Task: estimate the PET-OMAD-S (machine-learned potential) result for RuSe2 (ruthenium selenide) [Pa-3].
Answer: unit cell volume 206.8 Å³, number of formula units Z 4 and volume per atom 17.24 Å³

Task: estimate the HSE06 result for wolframite NbInO4.
Answer: cell volume (12 atoms) 144.2 Å³

Task: estimate the PBE result for Fe3NiO4 [Pm-3m].
Answer: conventional cell volume 79.13 Å³ and number of formula units Z 1

Q: What does r2SCAN give for CsCdPO4 [P21]?
A: The unit cell volume (Z = 4) is 494.5 Å³.

Q: What does r2SCAN give for UO (uranium oxide) [R-3m]?
A: The unit cell volume (hexagonal axes) is 86.88 Å³ and the number of formula units Z is 3.

Task: estimate the PET-MAD-S 1.6 (machine-learned potential) result for ZrLiNO [P-6m2].
Answer: volume of the unit cell 48.84 Å³ and number of formula units Z 1

Task: estimate the r2SCAN result for Co2Pd4As3 (cobalt palladium arsenide) [Amm2].
Answer: conventional cell volume 253.6 Å³, number of formula units Z 2 and volume per atom 14.09 Å³

Q: What does r2SCAN give for Sr-åkermanite (Sr2MgSi2O7) [P-421m]?
A: The cell volume is 331.2 Å³ and the number of atoms in the cell is 24.

Q: What does r2SCAN give for Nb2O5 [I-4]?
A: The volume of the conventional unit cell is 962.5 Å³ and the number of atoms in the cell is 70.

Q: What does r2SCAN give for HfLuSbO6 [P312]?
A: The unit cell volume is 115.7 Å³ and the number of formula units Z is 1.

Task: estimate the SevenNet-l3i5 (machine-learned potential) result for Pb2HfTiO6 (lead hafnium titanium oxide) [P4/mmm].
Answer: conventional cell volume (10 atoms) 135.0 Å³ and volume per atom 13.50 Å³

Task: estimate the r2SCAN result for the Ti-Al compound TiAl5 [Cmmm].
Answer: conventional cell volume 189.4 Å³ and number of formula units Z 2